First-principles data

| Crystal | Space group | Method | Energy separation between the two highest valence bands [eV] |
|---|---|---|---|
| Ba₆N₃Br₂Cl | C2/m | r2SCAN+rVV10 | 0.00 |
| SnTiLi₄O₆ | C2 | DFT-r2SCAN | 0.03 |
| SnYNaCl₆ | P-31c | r2SCAN+rVV10 | 0.50 |
| Bi2S3 | R-3c | r2SCAN+rVV10 | 0.24 |
| Rb3Y(AsO4)2 | P-3m1 | DFT-r2SCAN | 0.00 |
| TlKO₂ | R-3m | DFT-r2SCAN | 0.00 |
| Cs2Sr3Br8 | C2/m | r2SCAN+rVV10 | 0.00 |
| GaS | R3m | r2SCAN+rVV10 | 1.45 |
| Ba₂BN₂H | Pnma | DFT-r2SCAN | 0.00 |
| In₂Ba₄Te₂S₅ | P4/mbm | r2SCAN+rVV10 | 0.00 |
| C₇H₈AgN₃O₄ | P-1 | r2SCAN+rVV10 | 0.11 |
| BiZn2ScO6 | R3 | DFT-r2SCAN | 0.00 |
| MgRb₄H₆ | P4/mnc | DFT-r2SCAN | 0.00 |
| Li₅AtCl₄ | P3m1 | DFT-r2SCAN | 0.00 |
| SnAuYTe₃ | P2₁/m | r2SCAN+rVV10 | 0.17 |
| stannous bromide (SnBr₂) | P6₃/m | r2SCAN+rVV10 | 0.00 |
| C₆H₁₇AsN₂O₅ | P-1 | r2SCAN+rVV10 | 0.00 |
| NaVTeO6 | P-31c | DFT-r2SCAN | 0.00 |
| PaTl₃S₄ | Cmmm | r2SCAN+rVV10 | 0.82 |
| MgAl2S4 | R-3m | r2SCAN+rVV10 | 0.00 |
| CsKGeSe2S | C2/m | r2SCAN+rVV10 | 0.11 |
| C5H9NO4 | Ibam | r2SCAN+rVV10 | 0.00 |
| LaCaH₅ | I4₁md | DFT-r2SCAN | 1.00 |
| beryllium telluride (BeTe) | R-3m | r2SCAN+rVV10 | 0.00 |
| Sr6Te3Se2S | C2/m | r2SCAN+rVV10 | 0.00 |
| C₁₉H₁₃Br₂N₃O₂ | C2/c | r2SCAN+rVV10 | 0.00 |
| BiDyTl₂S₄ | P2/m | r2SCAN+rVV10 | 1.05 |
| InAg₂SbS₄ | Pmn2₁ | r2SCAN+rVV10 | 0.30 |
| Sr2V2O7 | C2/m | DFT-r2SCAN | 0.12 |
| RbNaPtF6 | P312 | DFT-r2SCAN | 0.00 |
| Ca₆N₃I₂Br | P-3m1 | DFT-r2SCAN | 0.00 |
| AgSCl | Cm | r2SCAN+rVV10 | 0.30 |